First-principles data

cubic AlGaPt in F-43m / DFT (r2SCAN) / unit cell volume (Z = 4) 206.6 Å³
monoclinic InScN2 in C2/m / MACE-MPA-0 (machine-learned potential) / unit cell volume 195.3 Å³ / number of formula units Z 4 / volume per atom 12.21 Å³
Sr2Mn2OTe2F2 in I4/mmm / DFT (r2SCAN) / unit cell volume (18 atoms) 363.6 Å³ / volume per atom 20.20 Å³
Mo2BTeSe4 in P3m1 / r2SCAN+D4 / unit cell volume 331.7 Å³ / number of formula units Z 2
hexagonal TiIn2CrO6 in P-6m2 / DFT (LDA) / unit cell volume 114.1 Å³ / number of formula units Z 1 / volume per atom 11.41 Å³
monoclinic Cu9O8 in P2/m / DFT (r2SCAN) / unit cell volume 208.8 Å³ / number of formula units Z 1
CsK2Rb2F5 in C2/m / DFT (r2SCAN) / unit cell volume 437.0 Å³ / number of formula units Z 2 / volume per atom 21.85 Å³
tetragonal Cu2BaPBr in I4mm / DFT (PBE) / unit cell volume (Z = 2) 248.4 Å³ / volume per atom 24.84 Å³
tetragonal Al2GaHf in I4/mmm / PET-OMat-S (machine-learned potential) / unit cell volume 138.7 Å³ / number of atoms in the cell 8
cubic IrTi3 in Fm-3m / hybrid DFT (HSE06) (remark: doubtful: the cells may be in different spin or electronic states, so their differences needn't come from the stated change) / unit cell volume (16 atoms) 243.8 Å³
tetragonal SnSr2GeF8 in P4mm / rVV10 / unit cell volume 184.9 Å³ / number of formula units Z 1
monoclinic PtSrBa6 in C2/m / DFT (r2SCAN) / unit cell volume (Z = 2) 951.0 Å³
hexagonal SnCaLi in P-6m2 / DFT (r2SCAN) / unit cell volume (9 atoms) 225.0 Å³
trigonal InGa2PBi2 in P3m1 / DFT (PBEsol) / unit cell volume 176.7 Å³ / number of formula units Z 1 / volume per atom 29.46 Å³
La3NTe3 in Pnma / r2SCAN+rVV10 / unit cell volume 875.6 Å³ / number of formula units Z 4
Y2AgGa in Amm2 / HSE03 / unit cell volume (Z = 2) 195.7 Å³
tetragonal Pt2Rh4Sc2B in I4/mmm / DFT (r2SCAN) / unit cell volume 258.2 Å³ / number of atoms in the cell 18
orthorhombic VZnO3 in Cmcm / HISS / unit cell volume (20 atoms) 275.2 Å³
tetragonal SnCdRb2Te4 in I-42m / hybrid DFT (HSE06) / unit cell volume (Z = 2) 604.2 Å³
ZrAl3-type InPd3 / DFT (PBEsol) / unit cell volume (16 atoms) 250.3 Å³ / volume per atom 15.64 Å³
trigonal FeLiRb2F6 in P-3m1 / DFT (PBE) / unit cell volume (10 atoms) 164.0 Å³
VN in I4/mmm / MACE-MPA-0 (machine-learned potential) / unit cell volume 33.70 Å³ / number of atoms in the cell 4
wurtzite GaSb in P6_3mc / DFT (PBEsol) / unit cell volume (Z = 2) 114.0 Å³ / volume per atom 28.50 Å³
rhombohedral SnZnRh4Sc2 in R-3m / DFT (r2SCAN) / unit cell volume (hexagonal axes) 373.0 Å³ / number of formula units Z 3